DFT results

ScAuBaTe3 (#11) by r²SCAN+rVV10 shifted to the HSE06 gap → n(589 nm) at 35° from the a axis 3.60, refractive index n along [010] at λ = 589 nm 3.72, refractive index at 589 nm at 51° to the c axis 4.24
MgSc8C5 (#12) by DFT (r2SCAN) → volume 16.8 Å^3/atom
YHSe (P-6m2), holes by HSE06 + SOC → S (300 K, doping 1e+18 cm⁻³) 339 μV K⁻¹, S (300 K, doping 1e+19 cm⁻³) 157 μV K⁻¹, S (300 K, doping 1e+20 cm⁻³) 45 μV K⁻¹
Ir2CrO7 (#36) by r²SCAN+rVV10 (remark: the magnetic order is undecided) → net magnetization 0.03 μB/atom
Sn2Pt2CaBa (#164) by DFT (r2SCAN) → C11 134 GPa, C12 58.0 GPa, C13 42.3 GPa, C33 70.0 GPa, C44 21.3 GPa, C14 4.4 GPa
TiMoCN (#160), at a pressure of 7.5 GPa by r²SCAN+SOC → N(E) within ~0.2 eV of EF 0.359 states/eV per atom
Al3AgTi2 (#65) by EAM (force field) (remark: doubtful: it relaxed to a cell whose proportions differ from the given one's by over 8%) → minimum optical phonon frequency ω_min at the Γ point (imaginary modes negative) 104.9 cm^-1
TiNbV4 (F-43m), on the lattice of TiNbCr4 by DFT (PBEsol) → minimum optical phonon frequency ω_min at the Γ point (imaginary modes negative) 174.1 cm^-1